Simulation summary

## orthorhombic La2MnSbO7 (space group Imma)
r2SCAN+U results
net moment: 4.00 μB/formula unit